Calculated properties

Calculations on Mg8Rh2Ag (C2/m, No. 12) with r2SCAN yield a unit cell volume of 401.1 Å³ and a number of atoms in the cell of 22.
With PBEsol, we obtain for Li2ZnSiS2Te2 (C2, No. 5) a cell volume (16 atoms) of 367.0 Å³.
Calculations on MoOsAlSi2 (I4mm, No. 107) with r2SCAN yield a volume of the unit cell of 135.4 Å³ and a number of atoms in the cell of 10.
With PBEsol, we obtain for Ca2La2Pd2CuAg (Cm, No. 8) a volume of the conventional unit cell (16 atoms) of 389.1 Å³.
With LDA, we obtain for Ta2WMoSe8 (Pmm2, No. 25) a conventional cell volume of 243.6 Å³, a number of formula units Z of 1 and a volume per atom of 20.30 Å³.
Calculations on Ti6CON (P4_2nm, No. 102) with HSE06 yield a cell volume V of 221.1 Å³ and a number of atoms in the cell of 18.
Calculations on SrAu2P (I-4m2, No. 119) with r2SCAN yield a unit-cell volume of 184.3 Å³ and a number of atoms in the cell of 8.
Calculations on MgCdZnO3 (P3m1, No. 156) with MACE-MPA-0 (machine-learned potential) yield a cell volume of 165.3 Å³ and a number of formula units Z of 2.
With PBEsol, we obtain for Ir7Ga (Fm-3m, No. 225) a unit cell volume of 448.9 Å³, a number of formula units Z of 4 and a volume per atom of 14.03 Å³.
Calculations on KLiTe (P4/nmm, No. 129) with PBEsol yield a unit-cell volume (6 atoms) of 174.3 Å³ and a volume per atom of 29.05 Å³.
With HSE06, we obtain for Li2Ti4O9 (P-3c1, No. 165) a conventional cell volume of 299.1 Å³ and a number of atoms in the cell of 30.
With r2SCAN, we obtain for TiMn4Mo5 (P4/mmm) (remark: doubtful) a unit cell volume of 144.7 Å³, a number of formula units Z of 1 and a volume per atom of 14.47 Å³.